Calculated properties

According to PET-OMat-S (machine-learned potential), Ca2NBr [R3m] has an elastic tensor component C44 of 16.53 GPa, an isotropic Poisson ratio (VRH) of 0.269, a polycrystalline longitudinal elastic wave velocity vl of 5.166 km s⁻¹, an isotropic aggregate VS of 2.905 km s⁻¹ and a Debye temperature ΘD from the average sound velocity of 349.2 K.